{"formula": "V-Pt-Zn compound VPt3Zn2", "sg": "No. 123", "xc": "HSE06", "volume of the conventional unit cell [Å³]": 84.87, "number of formula units Z": 1, "volume per atom [Å³]": 14.14}
{"formula": "Al2NbO5", "sg": "Pnnm", "xc": "r2SCAN", "volume of the conventional unit cell (32 atoms) [Å³]": 346.9}